DFT results

Compound; Symmetry; Method; DOS effective mass md* of the conduction band [m_e]; CB effective density of states at 300 K [cm⁻³]; Energy separation to the next conduction band [eV]; Effective mass of a hole (m*h) [m_e]; Hole DOS mass mdh [m_e]; VB effective density of states at 300 K [cm⁻³]
K2TeS3; P21/c, No. 14; r2SCAN+rVV10; 4.2; 2.2e+20; 0.00; 14; 15; 1.4e+21